First-principles data

[r2SCAN+rVV10, harmonic] hexagonal WSi2N4 (No. 187): edge wavenumber ratio ν_high/ν_low for the first gap in the r2SCAN lattice vibration spectrum (1 in the absence of a gap) = 1.11, r2SCAN ZPE = 107.6 meV/atom, lattice vibrational entropy (r2SCAN, T = 298 K) = 70.0 J/(mol K)